compound, symmetry, method, theoretical onset above band gap [eV], onset of direct absorption at 10 per μm [eV], direct absorption at 589 nm [per μm], efficiency of an ideal solar cell 0.5 μm thick by direct absorption [%]
Cs3Ce2AgS6, C2/m, r2SCAN+rVV10 shifted to the HSE06 gap, 0.07, 2.00, 17, 24.5
IrTe2Cl, R3m, r2SCAN+rVV10 shifted to the HSE06 gap, 0.67, 2.03, 16, 14.5
orthorhombic bismuth selenide, Pnma, r2SCAN shifted to the HSE06 gap with spin–orbit coupling, 0.02, 1.43, 44, 31.0
In2CrSnBr6, P-1, r2SCAN+U+rVV10 shifted to the HSE06 gap, 0.19, 3.71, 0.00, 5.8
Li6OsN4 (lithium osmium nitride), P42/nmc, r2SCAN shifted to the HSE06 gap, 0.03, 1.75, 38, 29.1
Bi4CoFe3O12 (bismuth cobalt iron oxide), P1, r2SCAN+U shifted to the HSE06 gap, 0.12, 3.09, 0.00, 7.6
Tl3Pu3HfS8 (thallium plutonium hafnium sulfide), R-3m, r2SCAN+rVV10 shifted to the HSE06 gap, 0.00, 2.53, 3.6, 21.6
MgAm2VO6 (magnesium americium vanadium oxide), C2/m, r2SCAN+U shifted to the HSE06 gap, 0.25, 2.54, 0.00, 11.4
defect chalcopyrite mercury thiogallate, I-4, r2SCAN shifted to the HSE06 gap, 0.03, 3.58, 0.00, 8.8
Ba2Ag2NiO2Se2, I4/mmm, r2SCAN shifted to the HSE06 gap, 0.02, 2.36, 2.5, 28.6
CuTeSeCl, P21/c, r2SCAN+rVV10 shifted to the HSE06 gap, 0.19, 2.22, 4.2, 21.4
Ba3CaLa2Cu6O13, Cm, r2SCAN shifted to the HSE06 gap, 0.16, 3.15, 0.00, 9.4
Pb4CdTe5 (lead cadmium telluride), I4/mmm, r2SCAN+rVV10 shifted to the HSE06 gap, 0.75, 1.70, 83, 10.8
K2NbCl4F2, C2/m, r2SCAN+rVV10 shifted to the HSE06 gap, 0.52, 3.22, 0.00, 2.1
La2MgZnS5 (lanthanum magnesium zinc sulfide), Cmc21, r2SCAN shifted to the HSE06 gap, 0.54, 3.68, 0.00, 9.7
Cs2BaPb2Se4, C2/m, r2SCAN+rVV10 shifted to the HSE06 gap, 0.32, 2.76, 1.7, 21.7